Within r2SCAN, Os₂CaO₆ (P-31m, trigonal) is found to have a hole mass (in the ab plane) of 2.3 m_e and a hole mass (along c) of 4.6 m_e.
Within r2SCAN, La₂PbF₈ (C2/m, monoclinic) is found to have a hole mass (along b) of 2.4 m_e and a hole mass (at 2° from c) of 22 m_e.
NpAgCs₂I₆ (P-3m1, trigonal) was studied in r2SCAN+rVV10, where its hole mass (in the ab plane) equals 19 m_e.
spinel magnesium manganite (I4₁/amd, tetragonal) was studied in r2SCAN+U, where its hole mass (in the ab plane) equals 4.5 m_e and its hole mass (along c) equals 1.3 m_e.
Within r2SCAN+rVV10, Pt₃MnSe₈ (R-3m, rhombohedral) is found to have a hole mass (in the ab plane) of 1.7 m_e and a hole mass (along c) of 0.48 m_e.
YSiTe₃ (P-31m, trigonal) was studied in r2SCAN+rVV10, where its hole mass (in the ab plane) equals 0.91 m_e and its hole mass (along c) equals 0.60 m_e.
Within r2SCAN+rVV10, TcNa₂I₆ (R-3, rhombohedral) is found to have a hole mass (in the ab plane) of 1.8 m_e and a hole mass (along c) of 0.51 m_e.
CaLaBiTe (R3m) was studied in r2SCAN+rVV10, where its hole mass (in the ab plane) equals 0.53 m_e and its hole mass (along c) equals 0.63 m_e.
Within r2SCAN+rVV10, RbSnCl2F (P21/m) is found to have a hole mass (along b) of 0.83 m_e, a hole mass (at 12° from [10−1]) of 2.5 m_e and a hole mass (at 13° from [101]) of 8.1 m_e.
Within r2SCAN, antipolar orthorhombic hafnia is found to have a hole mass (along c) of 1.9 m_e, a hole mass (along a) of 2.9 m_e and a hole mass (along b) of 11 m_e.
TiLi₂Na₂Se₄ (I-42m, tetragonal) was studied in r2SCAN+rVV10, where its hole mass (in the ab plane) equals 2.0 m_e and its hole mass (along c) equals 7.2 m_e.
Within r2SCAN+rVV10, ordered K₃OI₀.₅Br₀.₅ (P4/mmm, tetragonal) is found to have a hole mass (in the ab plane) of 2.0 m_e and a hole mass (along c) of 1.7 m_e.